Sc substituting for Be (Sc_Be) in Be2PN3 in Cmc21 was studied in r2SCAN with HSE06 band edges (remark: further charges may be stable), where its zero phonon line (hole capture at charge -1) equals 5.09 eV, its relaxation energy (hole capture at charge -1) equals 1.75 eV, its mean phonon energy (hole capture at charge -1) equals 78 meV, its lower bound on the Huang Rhys factor (hole capture at charge -1) equals 22.5, its classical barrier to nonradiative capture (hole capture at charge -1) equals 1.60 eV and its emission peak if radiative (hole capture at charge -1) equals 3.34 eV.
N on O's site in H-type La2Si2O7 in P-1 (site 2i at 0.3 0.9 0.98) was studied in HSE06, where its zero phonon line (electron capture at charge 0) equals 4.73 eV, its relaxation energy (electron capture at charge 0) equals 1.40 eV, its mean phonon energy (electron capture at charge 0) equals 75 meV, its lower bound on the Huang Rhys factor (electron capture at charge 0) equals 18.6, its classical barrier to nonradiative capture (electron capture at charge 0) equals 1.97 eV and its emission peak if radiative (electron capture at charge 0) equals 3.32 eV.
Within r2SCAN+rVV10 with HSE06 band edges, Cr substituting for Mo (Cr_Mo) in 3R-molybdenum sulfide selenide in R3m is found to have a zero phonon line (hole capture at charge -1) of 0.81 eV and a mean phonon energy (hole capture at charge -1) of 28 meV.
Within r2SCAN+rVV10 with HSE06 band edges, As substituting for S (As_S) in PtP2S6 in C2 (Wyckoff 4c, x = 0.24, y = 0.16, z = 0.24) is found to have a zero phonon line (electron capture at charge +1) of 1.40 eV, a relaxation energy (electron capture at charge +1) of 0.68 eV, a mean phonon energy (electron capture at charge +1) of 15 meV, a lower bound on the Huang Rhys factor (electron capture at charge +1) of 44.6, a classical barrier to nonradiative capture (electron capture at charge +1) of 0.19 eV and an emission peak if radiative (electron capture at charge +1) of 0.72 eV.
Within r2SCAN+rVV10 with HSE06 band edges, Se on Br's site in CaBr2·6H2O in P321 is found to have a zero phonon line (electron capture at charge 0) of 3.13 eV, a relaxation energy (electron capture at charge 0) of 1.22 eV, a mean phonon energy (electron capture at charge 0) of 123 meV, a classical barrier to nonradiative capture (electron capture at charge 0) of 0.75 eV, an emission peak if radiative (electron capture at charge 0) of 1.91 eV and an emission width at 300 K (electron capture at charge 0) of 0.92 eV.
Within r2SCAN+rVV10 with HSE06 band edges, Br substituting for Se (Br_Se) in Ba2SiSe4 in P21/m (Wyckoff position 2e at (0.64, 0.25, 0.95)) is found to have a zero phonon line (hole capture at charge 0) of 1.88 eV, a relaxation energy (hole capture at charge 0) of 1.15 eV, a mean phonon energy (hole capture at charge 0) of 20 meV, a lower bound on the Huang Rhys factor (hole capture at charge 0) of 57.3, a classical barrier to nonradiative capture (hole capture at charge 0) of 0.11 eV and an emission peak if radiative (hole capture at charge 0) of 0.73 eV.
Cl substituting for O (Cl_O) in delafossite YCuO2 in R-3m was studied in r2SCAN with HSE06 band edges (remark: further charges may be stable), where its zero phonon line (hole capture at charge 0) equals 2.67 eV, its relaxation energy (hole capture at charge 0) equals 0.77 eV, its mean phonon energy (hole capture at charge 0) equals 47 meV, its classical barrier to nonradiative capture (hole capture at charge 0) equals 1.18 eV, its emission peak if radiative (hole capture at charge 0) equals 1.90 eV and its emission width at 300 K (hole capture at charge 0) equals 0.53 eV.
Within r2SCAN with HSE06 band edges, Pt on Si's site in diamond cubic Si in Fd-3m is found to have a zero phonon line (electron capture at charge +1) of 0.79 eV, a relaxation energy (electron capture at charge +1) of 0.17 eV, a mean phonon energy (electron capture at charge +1) of 34 meV, a lower bound on the Huang Rhys factor (electron capture at charge +1) of 5.0, a classical barrier to nonradiative capture (electron capture at charge +1) of 0.58 eV and an emission peak if radiative (electron capture at charge +1) of 0.62 eV.
Within r2SCAN with HSE06 band edges, N on O's site in Sb2(SO4)3 in P21/c (site 4e at 0.16 0.56 0.4) is found to have a zero phonon line (electron capture at charge 0) of 4.28 eV, a relaxation energy (electron capture at charge 0) of 1.74 eV, a mean phonon energy (electron capture at charge 0) of 66 meV, an emission peak if radiative (electron capture at charge 0) of 2.55 eV and an emission width at 300 K (electron capture at charge 0) of 0.86 eV.
Ca on Li's site in LiCaYBr6 in P-31c was studied in r2SCAN+rVV10 with HSE06 band edges (remark: further charges may be stable), where its zero phonon line (hole capture at charge 0) equals 4.17 eV, its relaxation energy (hole capture at charge 0) equals 0.75 eV, its mean phonon energy (hole capture at charge 0) equals 23 meV, its lower bound on the Huang Rhys factor (hole capture at charge 0) equals 32.7, its classical barrier to nonradiative capture (hole capture at charge 0) equals 3.93 eV and its emission peak if radiative (hole capture at charge 0) equals 3.42 eV.
Antisite Pd on the Mg sublattice (Pd_Mg) in magnesium palladium platinum oxide MgPdPt2O6 in Cmmm was studied in r2SCAN with HSE06 band edges, where its zero phonon line (electron capture at charge +1) equals 1.37 eV, its relaxation energy (electron capture at charge +1) equals 0.10 eV, its emission peak if radiative (electron capture at charge +1) equals 1.27 eV and its emission width at 300 K (electron capture at charge +1) equals 0.17 eV.
Within r2SCAN with HSE06 band edges, Mg vacancy in Mg2NF in I41/amd is found to have a zero phonon line (electron capture at charge -1) of 1.70 eV, a relaxation energy (electron capture at charge -1) of 1.02 eV, a mean phonon energy (electron capture at charge -1) of 58 meV, a lower bound on the Huang Rhys factor (electron capture at charge -1) of 17.6, a classical barrier to nonradiative capture (electron capture at charge -1) of 0.11 eV and an emission peak if radiative (electron capture at charge -1) of 0.68 eV.